When the iron cobalt nitride Fe₃CoN (Pm3̄m) is calculated with r2SCAN, the mean atomic volume is 11 A^3/atom. When Cd₂Ge₂As₃P (C2) is calculated with r2SCAN + spin-orbit coupling (remark: The undoped crystal's own electrons and holes change the coefficient by 10 μV/K or more up to 10¹⁸ per cm³ at 600 K and up to 10¹⁹ at 900 K, and the second set's often at heavier doping and lower temperature too. Those values hang on the gap, and on giving electrons and holes the same relaxation time. r2SCAN usually makes a gap too narrow. HSE06 gives these bands a gap of 0.83 eV), the S (undoped, third-best conducting axis, 300 K) is -555 μV K⁻¹, the S (undoped, third-best conducting axis, 600 K) is -269 μV K⁻¹ and the S (undoped, third-best conducting axis, 900 K) is -176 μV K⁻¹. We ran r2SCAN + spin-orbit coupling on mobile holes (h⁺) in strontium bismuth oxide SrBi₂O₆ (P3̄1m) (remark: The holes are so heavy that they may hop rather than move in bands, which the calculation assumes) and found that its thermopower at 300 K for a doping level of 1e+18 cm⁻³ is 768 μV K⁻¹, its thermopower at 300 K for a doping level of 1e+19 cm⁻³ is 570 μV K⁻¹, its thermopower at 300 K for a doping level of 1e+20 cm⁻³ is 372 μV K⁻¹ and its thermopower at 300 K for a doping level of 1e+21 cm⁻³ is 181 μV K⁻¹. When the cobalt rhodium selenide CoRh₂Se₂ (Ibam) is calculated with HSE06, the theoretical band gap is 0.0 eV. When a film of CuAu (101) on LiGaO₂ (100) is calculated with r2SCAN+rVV10, the interfacial separation is 2.11 Å. When P21/m ZrTe3(001) on Pnma TiSi(001) is calculated with r2SCAN+rVV10, the ideal work of separation is 0.974 J m-2, the minimum distance across the interface d_min is 2.79 Å and the contact potential across the interface is 0.975 eV. We ran r2SCAN+rVV10 shifted to the HSE06 gap on C₁₇H₁₅BrO₃ (P1̄) and found that its long-wavelength limit of the optical refractive index n_∞ is 1.89, its high-frequency dielectric constant ε_∞ is 3.58, its n at 589 nm is 2.07, its birefringence in the long-wavelength limit is 0.376, its Δn at 589 nm is 0.693 and its direct absorption onset at α = 1 μm⁻¹ is 2.57 eV. We ran r2SCAN on the (010) surface plane of strontium platinum germanide Sr₂Pt₂Ge (Fdd2) (half a layer of Ge termination above Sr) and found that its Δz of surface Ge (positive away from the slab center) is -0.23 Å. We ran r2SCAN with hybrid band edges on an a-Y₀.₇Ti₀.₃O₁.₄₁N₀.₁₆/GaN gate stack (remark: a learned potential made the glass) and found that its VBO (barrier for holes) is 0.544 eV. We ran HSE06 on Cd₂Ag₄Si₂Se₇S (Pm) and found that its mean atomic volume is 26 A^3/atom. When CrWF6 (R-3) is calculated with r2SCAN+U, the net magnetic moment μ is 0.0 μB/atom. We ran HSE06 with r2SCAN's spin-orbit shift on the WSSe/MoSeS vdW heterojunction and found that its theoretical band gap of MoSeS is 1.938 eV and its theoretical band gap of WSSe is 1.904 eV. When the strontium titanium vanadium oxide SrTiV₂O₈ (C2/m) is calculated with LDA (remark: doubtful: it includes the strain energy of another functional's geometry), the formation enthalpy is -3.0 eV per atom. When the palladium copper arsenide Pd₃Cu₂As (Cmmm) is calculated with r2SCAN, the lightness (L*) is 82, the a* is 0.00, the b* is 5 and the CIELAB chroma C* is 5. When cubic LaP (100) on an orthorhombic YF₃ (010) substrate is calculated with r2SCAN+rVV10, the ideal work of separation is 0.57 J m-2, the minimum distance across the interface d_min is 2.54 Å and the interface dipole (ID) is 0.22 eV. We ran r2SCAN+U on Sr₂FeP₃O₁₂ (C2/c) and found that its mean Bader effective charge Q_B of Sr is 1.70 e, its mean Bader effective charge Q_B of Fe is 2.07 e, its mean Bader effective charge Q_B of P is 3.87 e and its mean Bader effective charge Q_B of O is -1.42 e.